CaTl2Se2O8 in No. 166 | DD-r2SCANH | calculated minimum direct energy gap: 6.969 eV
ML HfS2 in contact with ZrSiS | r2SCAN+rVV10 | ideal work of separation (unrelaxed): 0.260 J/m^2 | sheet-to-surface distance: 3.29 Å | contact work function: 4.82 eV | vacuum level shift on adding the 2D layer: 0.336 eV
interstitial sodium at a graded SiO2/Si(001) interface, 0.42 x 10^14 cm^-2 | r2SCAN (remark: includes band bending; an idealized interface; this method failed its lab check) | electron potential energy step due to the dopant, SiO2 side minus Si side: -0.88 eV
La5P4Br in No. 87 | r2SCAN+rVV10 | volume: 28 Å3/atom
Ga2TiO5 in No. 15, holes | HSE06 with spin–orbit coupling | (S²σ/τ)_max at T = 300 K: 22 ×10¹⁰ W/(m K² s) | (S²σ/τ)_max at T = 600 K: 41 ×10¹⁰ W/(m K² s) | (S²σ/τ)_max at T = 900 K: 47 ×10¹⁰ W/(m K² s)
Zr2HfIn3 in No. 123 | PET-OMAD-S (machine-learned potential) | lowest optical phonon frequency at Γ (imaginary shown as negative): 66.90 cm^-1
Nb6ZnSn in Cmmm | r2SCAN | ΔEf: -0.1 eV/atom
amorphous Hf17.1Al14.3Zr4.3O64.3 | r2SCAN+rVV10 (remark: a learned potential made the glass) | k_min(300 K) in the Cahill-Pohl model: 1.1 W/(m K) | high-temperature k_min from the Cahill model: 1.3 W/(m K) | vL: 5.66 km/s | transverse sound velocity: 2.95 km/s
U2OsC2 in No. 139 | PBEsol (remark: without LO-TO splitting) | ω_max(Γ): 636 cm^-1
silver manganese phosphate in No. 2 | r2SCAN+U | net spin moment: 0.0 Bohr magnetons per atom
Mg2Rh3Bi in No. 164 | r2SCAN | ΔEf: -0.4 eV/atom
C18H10Cl4N2 in P-1 | r2SCAN+rVV10 | ΔEf: 0.0 eV/atom